DFT results

When trigonal Ni(OH)$_{2}$ (P$\bar{3}$m1) is calculated with r2SCAN+U+rVV10, the average volume of nickel atoms by Bader partitioning is 9.0 Å³, the average volume of oxygen atoms by Bader partitioning is 12.5 Å³ and the average volume of hydrogen atoms by Bader partitioning is 1.9 Å³.
We ran r²SCAN on rhombohedral Y$_{4}$Ga$_{2}$Al (R$\bar{3}$m) (fixed Ca$_{4}$Ga$_{2}$Al cell) and found that its electronic density of states near the Fermi level (within about 0.2 eV) is 0.893 states/eV per atom.
When stannite Cu$_{2}$CdSnTe$_{4}$(001) with a tetragonal Rb$_{2}$CaH$_{4}$(001) overlayer is calculated with r2SCAN+rVV10 with HSE06 band edges, the valence band step from Cu$_{2}$CdSnTe$_{4}$ to Rb$_{2}$CaH$_{4}$ is -1.82 eV and the conduction band step from Cu$_{2}$CdSnTe$_{4}$ to Rb$_{2}$CaH$_{4}$ is 2.09 eV.
When tetragonal BaGd$_{2}$PdO$_{5}$ (P4/mbm) (at a temperature of 300 K) is calculated with r²SCAN, the lattice thermal conductivity along the a axis within a single 100 nm grain is 2.4 W m-1 K-1, the κ$_{L}$ ∥ b (within one 100 nm grain) is 2.4 W m-1 K-1 and the intragranular κ$_{lat}$ along the c axis (grain size 100 nm) is 2.9 W m-1 K-1.
When tetragonal BaPb$_{4}$O$_{5}$ (P4/n) is calculated with HSE06, of the electrons alone, at long wavelengths, the Δn is 0.115 and the refractive index (RI) is 2.124.
We ran r²SCAN on orthorhombic TiSi$_{3}$C$_{4}$ (Amm2) (ε$_{biax}$ = -1% in the (001) plane) and found that its atomic volume is 10.9 A^3/atom.
When a Li interstitial in delta-WO$_{3}$ (at the allowed chemical potentials that minimize its formation energy) is calculated with r2SCAN with HSE06 band edges, the defect formation energy at the valence band maximum (q = +1) is -2.65 eV and the defect formation energy at the valence band maximum (q = 0) is 0.31 eV.
When trigonal LaGaIrO$_{6}$ (P$\bar{3}$1c) is calculated with r²SCAN, the elastic shear modulus is 51.1 GPa, the modulus of elasticity in tension is 137 GPa, the Poisson's ratio σ is 0.34, the calculated density is 6.91 g/cm³, the bulk modulus −V(∂P/∂V) is 142 GPa and the universal elastic anisotropy (A$_{U}$) is 0.92.
We ran r²SCAN on Li2GaAlS4 (I-4) and found that its average electron effective mass is 0.50 m0.
When tetragonal ScRuSn (I4/mmm) is calculated with r²SCAN, the bulk modulus K is 93 GPa.
We ran GGA-PBEsol on rhombohedral Mg$_{3}$ZnSe$_{2}$Te$_{2}$ (R3m) (fixed Cd$_{3}$ZnSe$_{2}$Te$_{2}$ cell) and found that its wavenumber of the lowest-lying optical phonon at the Brillouin zone centre (negative if imaginary) is 34.09 cm^-1.
When Y2O2Te (P63/mmc) is calculated with r2SCAN + SOC, the r2SCAN gap with SOC is 0.81 eV.
When Ni31Si12 (P321) is calculated with r²SCAN, the distance between the nearest nickel and silicon atoms is 2.22 Å and the d$_{NN}$(Ni–Ni) is 2.36 Å.
We ran r²SCAN on CsTlSiF6 (P312) and found that its average Cs Bader charge is 0.95 e, its average Tl Bader charge is 0.90 e, its average Si Bader charge is 3.41 e and its average F Bader charge is -0.88 e.
When tetragonal CdSiN$_{2}$ (I$\bar{4}$2d) is calculated with G0W0+BSE, the real part of the complex refractive index at 589 nm with excitonic effects is 2.409.
When K2PdAs2 (Cmcm) is calculated with r2SCAN+rVV10, the elastic shear modulus is 13.7 GPa, the modulus of elasticity in tension is 35.0 GPa, the Poisson's ratio σ is 0.27, the calculated density is 4.05 g/cm³, the bulk modulus −V(∂P/∂V) is 25.4 GPa and the universal elastic anisotropy (A$_{U}$) is 0.97.